According to an estimate of the branch point (r²SCAN), BeZn3Se4 (space group P-43m, cubic) has a branch-point energy EBP above the valence-band edge of 1.34 eV.

At the DFT-r2SCAN level, Ga4Pu (space group Imma, orthorhombic) shows a minimum Ga–Ga interatomic distance of 2.60 angstrom and a NN Pu–Ga separation of 3.03 angstrom.

At the DFT-r2SCAN level, ZnPt3Fe (space group C2/c, monoclinic) shows a principal EFG component Vzz at the Fe site of -2.19 ×10²¹ V/m², a principal EFG component Vzz at the Zn site of -2.38 ×10²¹ V/m², a Zn quadrupolar asymmetry parameter ηQ of 0.20, a Zn quadrupolar coupling constant CQ (absolute value) of 7.02 MHz and a Zn NQR frequency ν_NQR (highest line) of 2.09 MHz.

According to DFT-r2SCAN, Rb3NaBe2F8 (space group P-3m1) has a me* of 0.53 mₑ.

At the DFT-r2SCAN level, AuCoS2 (space group R-3m, rhombohedral) (at 600 K) shows a lattice thermal conductivity along the a axis of 15 W m⁻¹ K⁻¹, a b-axis lattice thermal conductivity of 15 W m⁻¹ K⁻¹ and a lattice part of the thermal conductivity along c of 11 W m⁻¹ K⁻¹.

According to r²SCAN+U, NiMgF4 (space group I41md, tetragonal) has a Ni quadrupolar coupling constant CQ (absolute value) of 4.15 MHz and a Ni NQR frequency ν_NQR (highest line) of 2.08 MHz.

According to r²SCAN+rVV10, InSr3P3 (space group Pnma, orthorhombic) (at 600 K) has a v_median of heat carriers along the axis of smallest κ of 1.5 km/s and a τ_median of heat carriers along the axis of smallest κ of 7.3 ps.

At the PBE+D3 level, Cr2HgS4 (space group Fd-3m, cubic) (remark: D3 may have made this false) shows a net magnetic moment μ of 0.86 Bohr magnetons per atom. As measured, it has a saturation moment per atom of 0.757 μB (spinel, 4 K).